| Crystal | Space group | Functional | Mass-specific heat of formation −ΔHf/m from the RPA [kJ/g] |
|---|---|---|---|
| BeGeP2 | I-42d | derived from the RPA on formation and cohesion (on r²SCAN's orbitals) | 1.039 |